{"compound": "TaNb3Co2Si4", "space_group": "C2", "method": "r2SCAN", "unit cell volume (20 atoms) [Å³]": 279.4}
{"compound": "HfZrO", "space_group": "P3m1", "method": "SevenNet-0 (machine-learned potential)", "unit cell volume (3 atoms) [Å³]": 45.33}
{"compound": "GeSbSe3", "space_group": "R-3", "method": "r2SCAN+rVV10", "unit cell volume (hexagonal axes) [Å³]": 804.6, "number of formula units Z": 6}
{"compound": "ScZrMoAl3", "space_group": "R-3m", "method": "PBEsol", "unit cell volume (hexagonal axes, Z = 6) [Å³]": 634.3}
{"compound": "Sc2TiAg3C2", "space_group": "R-3m", "method": "r2SCAN", "unit cell volume (hexagonal axes, Z = 3) [Å³]": 370.8}
{"compound": "Ga2AlB2As5", "space_group": "Cm", "method": "B3LYP", "unit cell volume [Å³]": 391.3, "number of formula units Z": 2}
{"compound": "TiRhNi2", "space_group": "P4/mmm", "method": "SOGGA11", "unit cell volume (Z = 1) [Å³]": 52.73, "volume per atom [Å³]": 13.18}
{"compound": "SnSi2", "space_group": "P-1", "method": "PET-OMat-S (machine-learned potential)", "unit cell volume [Å³]": 149.3, "number of atoms in the cell": 6}